r2SCAN run on NiAs-type CrTe (P63/mmc) finished: specific heat capacity at 300 K = 0.280 J/(g K), electronic part of the specific heat = 0.6 J/(mol K)
r2SCAN run on bct Fe3B finished: specific heat capacity at 300 K = 0.488 J/(g K), electronic part of the specific heat = 1.6 J/(mol K)
r2SCAN run on Co7Ti4Ge6 (Im-3m) finished: specific heat capacity at 300 K = 0.384 J/(g K), electronic part of the specific heat = 5 J/(mol K)
r2SCAN run on Ta2Si (I4/mcm) finished: specific heat capacity at 300 K = 0.176 J/(g K), electronic part of the specific heat = 1.2 J/(mol K)
r2SCAN run on Ru2SrP2 (I4/mmm) finished: specific heat capacity at 300 K = 0.321 J/(g K), electronic part of the specific heat = 1.0 J/(mol K)
r2SCAN run on YB4 (P4/mbm) finished: specific heat capacity at 300 K = 0.552 J/(g K), electronic part of the specific heat = 0.5 J/(mol K)
r2SCAN run on Ni2HfSi2 (I4/mmm) finished: specific heat capacity at 300 K = 0.318 J/(g K), electronic part of the specific heat = 1.5 J/(mol K)
r2SCAN run on Pd3Ti2 (Cmcm) finished: specific heat capacity at 300 K = 0.299 J/(g K), electronic part of the specific heat = 2.5 J/(mol K)
r2SCAN run on Fe2VSi (Fm-3m) finished: specific heat capacity at 300 K = 0.468 J/(g K), electronic part of the specific heat = 1.2 J/(mol K)
r²SCAN+rVV10 run on YBi2Cu2O4Se2 (I4/mmm) finished: specific heat capacity at 300 K = 0.289 J/(g K), electronic part of the specific heat = 2 J/(mol K)
r2SCAN run on Cu3Au-type Zn3Mn finished: specific heat capacity at 300 K = 0.396 J/(g K), electronic part of the specific heat = 0.8 J/(mol K)
r2SCAN run on AlSrSi (P-6m2) finished: specific heat capacity at 300 K = 0.492 J/(g K), electronic part of the specific heat = 0.9 J/(mol K)
r2SCAN run on La3Ni2B2N3 (I4/mmm) finished: specific heat capacity at 300 K = 0.357 J/(g K), electronic part of the specific heat = 3 J/(mol K)
r2SCAN run on In2IrSr (Cmcm) finished: specific heat capacity at 300 K = 0.197 J/(g K), electronic part of the specific heat = 1.6 J/(mol K)
r2SCAN run on Al4Zr2C5 (R-3m) finished: specific heat capacity at 300 K = 0.559 J/(g K), electronic part of the specific heat = 1 J/(mol K)
r2SCAN run on Ni2Si (Pnma) finished: specific heat capacity at 300 K = 0.471 J/(g K), electronic part of the specific heat = 0.9 J/(mol K)
r2SCAN run on MAB phase AlMn2B2 finished: specific heat capacity at 300 K = 0.601 J/(g K), electronic part of the specific heat = 1.5 J/(mol K)
r2SCAN run on NiSi2 (Fm-3m) finished: specific heat capacity at 300 K = 0.570 J/(g K), electronic part of the specific heat = 0.6 J/(mol K)
r2SCAN run on AlHf3N (Cmcm) finished: specific heat capacity at 300 K = 0.194 J/(g K), electronic part of the specific heat = 1.5 J/(mol K)
r2SCAN run on W2N (P63/mmc) finished: specific heat capacity at 300 K = 0.168 J/(g K), electronic part of the specific heat = 1.2 J/(mol K)
r2SCAN run on Y2MgCu2 (P4/mbm) finished: specific heat capacity at 300 K = 0.381 J/(g K), electronic part of the specific heat = 3.5 J/(mol K)
r2SCAN run on Ti2Sr2As2OF2 (I4/mmm) finished: specific heat capacity at 300 K = 0.434 J/(g K), electronic part of the specific heat = 0.9 J/(mol K)
r2SCAN run on Ir3RuO8 (Immm) finished: specific heat capacity at 300 K = 0.263 J/(g K), electronic part of the specific heat = 4 J/(mol K)
r2SCAN run on Co7NiSi16 (Fm-3m) finished: specific heat capacity at 300 K = 0.561 J/(g K), electronic part of the specific heat = 5 J/(mol K)